Simulation summary

Crystal  Symmetry  Method  Electron density-of-states effective mass [m_0]  Conduction-band effective DOS at room temperature [per cm³]  Spacing of the two lowest CBs [eV]  Effective mass of a hole (m*h) [m_0]  Hole density-of-states effective mass [m_0]  Valence-band effective DOS at room temperature [per cm³]
C10H14BrN3O2  Cc  r2SCAN+rVV10  7.0  4.6e+20  0.16  4.4  9.7  7.5e+20